DFT results

rev-vdW-DF2 predicts that rhombohedral SrCaBi2O6 [R3] (-2.25% biaxial strain in (10-10), no Poisson relaxation) has an energy difference ΔE with respect to the unstrained lattice of 9.703 meV per atom and an average in-plane stress (σ_xx + σ_yy)/2 (tensile > 0) of -4.581 GPa.

HSE12 predicts that the neutral Zn self-interstitial (Zn(i)) in tetragonal CaPt2ZnSi [P4/nmm] (30-atom supercell) has a density of states within about 0.4 eV of the Fermi energy of 0.297 states/eV per atom.

r2SCAN+rVV10 with HSE06 band edges gives an As-on-Se substitution (As(Se)) in monoclinic Sr2Si2Se5 [P21/c] (crystallographic site 4e at (0.09, 0.08, 0.94), synthesis conditions most favoring the defect) a formation energy (charge +1, Fermi level at VBM) of 0.13 eV, a formation energy (charge 0, Fermi level at VBM) of 1.05 eV and a formation energy (charge -1, Fermi level at VBM) of 1.99 eV.

r2SCAN+SOC gives monoclinic Ag2HgGeTe3Se [Cm] (remark: The undoped crystal's own electrons and holes change the coefficient by 10 μV/K or more up to 10¹⁸ per cm³ at 300 K, up to 10¹⁹ at 600 K and up to 10²⁰ at 900 K, and the second set's often at heavier doping and lower temperature too. Those values, of which some even have their sign reversed, hang on the gap, and on giving electrons and holes the same relaxation time. r2SCAN usually makes a gap too narrow. HSE06 gives these bands a gap of 0.38 eV) a thermopower of the undoped material at room temperature assuming DOS-proportional scattering of -95 μV K⁻¹, a thermopower of the undoped material at 600 K assuming DOS-proportional scattering of -108 μV K⁻¹ and a thermopower of the undoped material at 900 K assuming DOS-proportional scattering of -99 μV K⁻¹.

PBEsol+DMFT at 600 K, paramagnetic predicts that triclinic CrTi2O5 [P-1] has a largest unscreened (instantaneous) local moment along one axis within DMFT of 3.05 μ_B, a maximum persistent local magnetic moment along one axis in the paramagnetic state (DMFT) of 2.91 μ_B and a theoretical energy gap of the paramagnetic state from dynamical mean-field theory of 1.15 eV.

r2SCAN+SOC gives β-gallium(III) selenide [Cc] a 900 K thermoelectric power (TEP) without doping of -645 μV K⁻¹.

r2SCAN gives orthorhombic BaMgZnBi2 [Cmc21] a ΔH_f of -0.57 eV per atom.

PET-OMat-S (machine-learned potential) gives Ag2CoSnS4 [I-42m] a volume of 22.8 Å³/atom.